According to RPA@r²SCAN, Pd2PtAu (P4/mmm, no. 123) has an E_f of -0.05 eV per atom. According to r²SCAN+rVV10, Rb2Zn2AsP (P-6m2, no. 187) has an E_f of -0.55 eV per atom. At the r²SCAN+rVV10 level, Cd4AsTe2I (I-42m) shows an E_f of -0.43 eV per atom. At the DFT-HSE06 level, Bi16TiSi11O47(O2) (P1, no. 1) shows an E_f of -2.00 eV per atom. According to r²SCAN+rVV10, BaAu3Sb (Cmcm) has an E_f of -0.59 eV per atom. At the SevenNet-0 (machine-learned potential) level, ZrZnGa (C2/m, no. 12) shows an E_f of -0.47 eV per atom. At the RPA@r²SCAN level, LiKO (R3m, no. 160) (remark: doubtful: it includes the strain energy of another functional's geometry) shows an E_f of -1.46 eV per atom. At the DFT-HSE06 level, VNi2 (Cmcm, no. 63) (remark: doubtful) shows an E_f of -0.17 eV per atom. At the DFT-r2SCAN level, Ba2PuN3 (Cmcm, no. 63) shows an E_f of -1.01 eV per atom. According to r²SCAN+rVV10, HfZrBiSb (P-3m1, no. 164) has an E_f of -0.51 eV per atom. At the DFT (LDA) level, ordered Sr0.25Ca0.75O3 (C2, no. 5) (remark: doubtful: it includes the strain energy of another functional's geometry) shows an E_f of -1.77 eV per atom. At the DFT-HSE06 level, CuTl2PS2 (I-4m2) (remark: doubtful: it includes the strain energy of another functional's geometry) shows an E_f of -0.12 eV per atom. According to DFT-r2SCAN, Ti2Pt3Si4 (Cmce, no. 64) has an E_f of -0.72 eV per atom. According to PBEsol+D3(BJ), RbNa2OCl (P4/mbm, no. 127) has an E_f of -1.64 eV per atom. According to DFT-r2SCAN, Cs2Tl3Sb (C2/c, no. 15) has an E_f of -0.30 eV per atom. At the rev-vdW-DF2 level, ordered Al0.75In0.25Br3 (C2, no. 5) shows an E_f of -1.30 eV per atom. As measured, NaCaPO4 (phase not stated) has a formation enthalpy of -2004.1 kJ/mol, or -2.9674 eV/atom (298 K). At the r²SCAN+U level, NaCaPO4 (Cmcm) shows an E_f of -2.95 eV per atom. At the r²SCAN+rVV10 level, HgIn4Te3 (P2/c, no. 13) shows an E_f of -0.29 eV per atom. According to DFT-HSE06, Hf2TlC MAX phase (remark: doubtful: it includes the strain energy of another functional's geometry) has an E_f of -0.74 eV per atom. According to r²SCAN+U, NaTlNpCl5 (C2/c, no. 15) has an E_f of -1.98 eV per atom. At the DFT-PBE level, Ti2AlC MAX phase (P63/mmc) shows an E_f of -0.71 eV per atom. According to DFT-r2SCAN, KAl2SbO6 (P2/m, no. 10) has an E_f of -2.48 eV per atom. According to DFT (LDA), Sc2Co3Ga (R-3m, no. 166) has an E_f of -0.48 eV per atom. According to DFT-r2SCAN, Sr2Zn3Ga4Sn (P-4m2, no. 115) has an E_f of -0.40 eV per atom.